DFT-r2SCAN predicts that AmYN2 (R-3m) has a CIELAB lightness of 58, a CIELAB a* (+ red, − green) of 1, a b* coordinate in CIELAB colour space of -9 and a CIELAB chroma of 9. DFT-r2SCAN predicts that ZrNi2Si2 (I4/mmm) (-2.25% biaxial strain in the (110) plane, other dimensions held) (remark: without LO-TO splitting) has a highest-frequency Γ mode without LO–TO splitting of 540 cm⁻¹. DFT-r2SCAN predicts that Sn3Ba7N2 (Cmmm) has a 450 nm reflectance of 43 %, a 550 nm reflectance of 41 %, a 633 nm reflectance of 40 % and a 650 nm reflectance of 41 %. DFT-r2SCAN gives Zn3Ta3N (Fd-3m) a density of electronic states at εF of 0.52 per eV per atom. r2SCAN+SOC gives mobile electrons in BeMgSe2 (I-42d) a Seebeck coefficient (1e+18 cm⁻³ doping, 300 K) of -372 μV/K, a Seebeck coefficient (1e+19 cm⁻³ doping, 300 K) of -185 μV/K and a Seebeck coefficient (1e+20 cm⁻³ doping, 300 K) of -55 μV/K. DFT-HSE06 predicts that GaNi5P (P4/mmm) has an average volume per atom of 11.2 Å3/atom. DFT-r2SCAN predicts that MoCuBa2O6 (C2/m) has a slope of ln(magnetic moment) vs. ln(volume) of 0.06 and a hydrostatic bulk modulus of 108 GPa. DFT-r2SCAN gives Ga3Cu2Ba (Cmcm) an avg. Bader vol. (Ba) of 25.7 Å^3, an avg. Bader vol. (Cu) of 15.0 Å^3 and an avg. Bader vol. (Ga) of 18.7 Å^3. PBEsol+DMFT predicts that Ni5Co (Amm2) has a maximum long-time d-shell magnetic moment in the paramagnetic phase of 1.163 Bohr magnetons, an instantaneous d-shell moment (maximum over sites) of 1.714 Bohr magnetons and a ratio of the quasiparticle effective mass to the band mass of 2.377. DFT-r2SCAN predicts that the Zn–vacancy pair moving on the Al sublattice in corundum Al2O3 (R-3c) (q = -4) (remark: The guest and the vacancy have formal charges of one sign, so they may repel, and be kept together only by the definition) has a migration energy (Em) parallel to [1 2 -1] of 2.43 eV, a peak energy of the highest guest-atom jump of 2.02 eV and an activation barrier for 3D migration (upper bound) of 2.51 eV. r2SCAN+rVV10 predicts that antiperovskite Ti3InN(110) on a tetragonal ZnSnP2(110) substrate (remark: this method failed a lab check: work of separation) has a work of separation per unit area of 3.32 J m-2. r2SCAN+rVV10 gives ThHTeI (R3m) a gravimetric heat capacity at constant volume (298 K) of 0.164 kJ/(kg K). DFT-r2SCAN gives AuPdBa3 (C2/m) an average volume per atom of 36.2 Å3/atom. DFT-r2SCAN gives Re2Th2Si2C (C2/m) a shortest Re–C distance of 1.94 Å, a shortest Re–Si distance of 2.44 Å and a shortest Th–C distance of 2.74 Å. DFT-r2SCAN gives Ti2IrCu (P4/mmm) an Im ε_inter at ħω = 0.5 eV of 46, an Im ε_inter at ħω = 0.75 eV of 49, an Im ε_inter at ħω = 1 eV of 41, an Im ε_inter at ħω = 1.25 eV of 34, an Im ε_inter at ħω = 1.5 eV of 22 and an Im ε_inter at ħω = 2 eV of 17. DFT-r2SCAN gives Rh2MnTi (P4/mmm) a 450 nm reflectance of 54 %, a 550 nm reflectance of 50 %, a 633 nm reflectance of 53 % and a 650 nm reflectance of 53 %. DFT-r2SCAN gives Ru2Sb3Te (Pm) a shear modulus μ of 78.0 GPa, a modulus of elasticity of 191 GPa, a Poisson ratio (ν) of 0.23, a crystallographic density Dx of 8.72 g/cm^3, a hydrostatic bulk modulus of 112 GPa and an A^U of 0.70. DFT-r2SCAN gives Ba3AuAl4 (Pmmn) an elastic stiffness constant C11 of 49.4 GPa, an elastic stiffness constant C12 of 20.0 GPa, an elastic stiffness constant C13 of 22.9 GPa, an elastic stiffness constant C22 of 46.5 GPa, an elastic stiffness constant C23 of 14.1 GPa and an elastic stiffness constant C33 of 76.6 GPa. rev-vdW-DF2 predicts that Heusler AlRu2Nb ((001) in-plane biaxial strain of +1.5%, no out-of-plane cell relaxation) (remark: without LO-TO splitting) has a highest-frequency Γ mode without LO–TO splitting of 290 cm⁻¹. DFT-PBEsol gives Ag3TeSe2 (Imm2) a crystallographic density Dx of 6.92 g/cm^3, a ΔE vs. competing phases of 96 meV per atom and a N(EF) of 0.58 per eV per atom. PET-OMat-S (machine-learned potential) gives V2AlC (R3m) a lowest zone-center optical phonon frequency (negative if imaginary) of 192.3 cm⁻¹. PET-MAD-S 1.6 (machine-learned potential) predicts that IrTaV2 (P42/mmc) has an average volume per atom of 14.9 Å3/atom. PET-OMAD-S (machine-learned potential) gives HgZnCdMgS4 (Pmm2) a formation energy from the elements of -0.75 eV/atom. r2SCAN+rVV10 gives NpSrAs2 (R-3m) a plasma energy ħω_p of 2.16 eV, a root-mean-square Fermi velocity of 4.16 ×10⁵ m/s, a λ × ρ0 of 44.6 ×10⁻¹⁶ Ω m², a lowest Drude plasma frequency of 0.11 eV, an ωp,max of 2.64 eV and a figure of merit ρλ along the optimal transport axis of 29.7 ×10⁻¹⁶ Ω m².